Sr3Al3Ge2SbO14 in P321, Sr vacancy defect by DD-RSH-CAM (remark: further charges may be stable) -> (0/1-) level's depth below the conduction band minimum 5.03 eV, (1-/2-) level relative to the valence band maximum 3.00 eV, (1-/2-) level's depth below the conduction band minimum 4.59 eV